DFT results

compound; symmetry; method; result
Ca₄Pd₂Cu; #8; r²SCAN; "volume of the conventional unit cell 740.3 Å³; number of atoms in the cell 28"
Hf4ZnN2; P63/mmc; r²SCAN; "volume of the conventional unit cell (Z = 2) 217.3 Å³; volume per atom 15.52 Å³"
Li4CaHgSn2; R-3m; MACE-MPA-0 (machine-learned potential); volume of the conventional unit cell (hexagonal axes, Z = 3) 503.6 Å³
Ti₄VSi₃; #140; r²SCAN; volume of the conventional unit cell (32 atoms) 469.1 Å³